MgGeN2 (space group I-42d, tetragonal), substitutional Ni on the Mg site by r2SCAN with HSE06 band edges → emission linewidth at room temperature for electron capture by the +1 charge state 0.50 eV